Calculated properties

Q: What does r2SCAN with HSE06 band edges give for H vacancy in K2Sn(NH2)6 (space group R-3) (site 18f at 0.04 0.76 0.3, in equilibrium with the phases into which the crystal would decompose)?
A: The midgap formation energy is 1.91 eV.

Q: What does r2SCAN+rVV10 give for RbMgScBr6 (space group P-31c)?
A: The calculated VBM–CBM gap is 3.76 eV.

Task: estimate the DFT-r2SCAN result for La2CuAu (space group Pmc21).
Answer: K_0 62 GPa

Q: What does rSCAN give for BaCaSi4 (space group P6/mmm)?
A: The average DOS within approximately ±0.4 eV of the Fermi level is 0.476 states/eV per atom.

Task: estimate the DFT (LDA) result for a neutral Pb antisite on the Sn site in a sheet of PbSnSe2 (36-atom cell) (remark: doubtful).
Answer: electron affinity (EA) 5.25 eV

Task: estimate the r2SCAN+rVV10 result for C12H8Cl2CoN4S2 (space group P-1).
Answer: G 6.0 GPa, modulus of elasticity 15.8 GPa, Poisson's ratio ν 0.32, mass per unit volume 1.85 g/cm^3, bulk modulus of elasticity 13.7 GPa and universal anisotropy 4.0

Q: What does DFT-r2SCAN give for BaPtGeO6 (space group P312)?
A: The root-mean-square displacement of Ba along one axis at 298 K is 0.097 Å, the root-mean-square displacement of Pt along one axis at 298 K is 0.068 Å, the root-mean-square displacement of Ge along one axis at 298 K is 0.076 Å and the root-mean-square displacement of O along one axis at 298 K is 0.094 Å.

Q: What does DFT-r2SCAN give for CaGaAs (space group Pnma) (remark: metallic, and in good metals electrons carry most of the heat)?
A: The ratio of bulk to shear moduli (K/G) is 1.77, the longitudinal elastic wave velocity (v_l) is 4.53 km s⁻¹, the shear wave velocity is 2.57 km s⁻¹, the Debye sound velocity v_D is 2.86 km s⁻¹, the θ_Debye is 298 K and the minimum lattice thermal conductivity κ_min is 0.66 W/m-K.

Task: estimate the DFT-r2SCAN result for Mg2MnSc2S6 (space group C2/m).
Answer: ratio of bulk to shear moduli (K/G) 1.53, longitudinal elastic wave velocity (v_l) 6.46 km s⁻¹, shear wave velocity 3.82 km s⁻¹, Debye sound velocity v_D 4.23 km s⁻¹, θ_Debye 469 K and minimum lattice thermal conductivity κ_min 1.1 W/m-K

Task: estimate the DFT-r2SCAN result for BaRh2GaGe (space group I4mm).
Answer: (ρλ)_max (worst transport axis) 29.7 ×10⁻¹⁶ Ω m²

Q: What does DFT-r2SCAN give for LuAu2In (space group Fm-3m)?
A: The intrinsic resistivity at 300 K is 17.8 μΩ cm.

Task: estimate the DFT-r2SCAN result for SrGa3Al9O19 (space group P63/mmc).
Answer: electric field gradient V_zz at Sr -2.08 ×10²¹ V/m², Sr-site field-gradient asymmetry parameter 0.00, magnitude of C_Q(Sr) 15.3 MHz and highest NQR transition frequency for Sr 2.55 MHz

Q: What does DFT-r2SCAN give for Hf2PdPtSn2 (space group Pm)?
A: The ratio of bulk to shear moduli (K/G) is 2.09, the longitudinal elastic wave velocity (v_l) is 4.48 km s⁻¹, the shear wave velocity is 2.42 km s⁻¹, the Debye sound velocity v_D is 2.70 km s⁻¹, the θ_Debye is 291 K and the minimum lattice thermal conductivity κ_min is 0.68 W/m-K.

Q: What does DFT-r2SCAN give for CaMgAu2Sb2 (space group Pm)?
A: The Drude plasma energy ħΩ_p is 0.98 eV, the root-mean-square Fermi velocity is 3.80 ×10⁵ m/s, the ρλ is 211 ×10⁻¹⁶ Ω m², the lowest free-carrier plasma energy is 0.92 eV, the maximum plasma frequency is 1.02 eV and the ρλ along the most favorable axis is 198 ×10⁻¹⁶ Ω m².

Q: What does r2SCAN+U give for ZnFeRhO4 (space group Imma) (at 300 K)?
A: The percentage ratio of third-order to harmonic forces under classical thermal sampling is 16, the percentage share of four-phonon interactions in the scattering of heat-conducting phonons is 5 and the percentage contribution of tunneling to thermal conductivity is 1.

Q: What does DFT-r2SCAN give for CaCr6S8 (space group R-3)?
A: The largest local spin moment inside an integration sphere is 2.85 Bohr magnetons.

Q: What does DFT-r2SCAN give for Na3VS4 (space group P-421c)?
A: The electron effective mass for density of states calculations is 3.2 m_0, the effective DOS N_c (T = 300 K) is 1.4e+20 cm^-3, the energy separation between the two lowest conduction bands is 0.00 eV, the effective mass of a hole (m*_h) is 4.0 m_0, the hole density-of-states effective mass is 4.5 m_0 and the valence-band effective DOS at 300 K is 2.4e+20 cm^-3.

Task: estimate the DFT-r2SCAN result for Pb3Ho2Sn3S12 (space group Pmc21).
Answer: K_0 56 GPa

Task: estimate the DFT-r2SCAN result for Ni4Rh (space group I4/mmm).
Answer: orbital-resolved DOS at E_F for Ni 3d (eV⁻¹ per Ni atom) 1.08 and orbital-resolved DOS at E_F for Rh 4d (eV⁻¹ per Rh atom) 0.82

Task: estimate the DFT-r2SCAN result for Zn substituting for Ga (site 5 of 5) in Ga5AlN3As3 (space group P3m1) (1 in 15).
Answer: substitutional energy 0.11 eV

Q: What does r2SCAN+U give for Sr2AcCoO5 (space group I4/mcm)?
A: The mean-field ordering temperature is 9.5 K, the Weiss temperature θ_W is -10 K, the magnon band width is 1.3 meV, the fastest spin-wave speed is 1.0 km s⁻¹ and the smallest spin wave velocity is 0.13 km s⁻¹.

Q: What does DFT-r2SCAN give for CaPd12Sn3 (space group P4/mmm)?
A: The color coordinate L* is 84, the redness (a*) is -3, the b* coordinate in CIELAB colour space is 4 and the C* value in CIELAB color space is 5.

Q: What does r2SCAN+rVV10 give for Cs2PuI4Br2 (space group C2/m)?
A: The m_e* along c is 5.6 m_0.

Task: estimate the DFT-r2SCAN result for TiCo6Al5 (space group Cmmm).
Answer: (ρλ)_max (worst transport axis) 46.5 ×10⁻¹⁶ Ω m²

Task: estimate the HSE12s result for Sr3TaN3 (space group Cmcm).
Answer: calculated min. direct gap 1.669 eV

Task: estimate the r2SCAN+U result for Ag3PuI2Cl6 (space group C2/m).
Answer: Drude plasma energy ħΩ_p 0.93 eV, root-mean-square Fermi velocity 1.38 ×10⁵ m/s, ρλ 85.0 ×10⁻¹⁶ Ω m², lowest free-carrier plasma energy 0.62 eV, maximum plasma frequency 1.14 eV and ρλ along the most favorable axis 63.5 ×10⁻¹⁶ Ω m²

Q: What does DFT-HSE06 give for AgIr2S4 (space group C2/m)?
A: The static k value is 14.4.

Task: estimate the DFT-r2SCAN result for Cu2Ag3Au4 (space group C2/m).
Answer: (ρλ)_max (worst transport axis) 11.7 ×10⁻¹⁶ Ω m²

Task: estimate the DFT-r2SCAN result for Li4P2O7 (space group P21/c).
Answer: G 33.2 GPa, modulus of elasticity 84.2 GPa, Poisson's ratio ν 0.27, mass per unit volume 2.37 g/cm^3, bulk modulus of elasticity 59.2 GPa and universal anisotropy 0.39

Task: estimate the DFT-r2SCAN result for HfZrRh2Cu2In2 (space group P-4m2).
Answer: absorption cross section per unit volume of a small sphere in water from 400 to 700 nm 13 μm²/μm³ and absorption cross section per unit volume of a small sphere in water from 700 to 1350 nm 6.3 μm²/μm³

Task: estimate the B3PW91 result for HgCu2SiS2Se2 (space group Fmm2).
Answer: calculated min. direct gap 1.617 eV

Task: estimate the DFT-r2SCAN result for B1 ScS.
Answer: largest phonon frequency in the Brillouin zone 332 cm^-1, first moment of the normalized phonon density of states 222 cm^-1, Debye temperature θ_D from the average phonon frequency 427 K, widest gap in the phonon density of states 96 cm^-1, vibrational zero-point energy 41.4 meV atom⁻¹ and specific heat capacity at constant volume c_V (T = 298 K) 0.582 J/g·K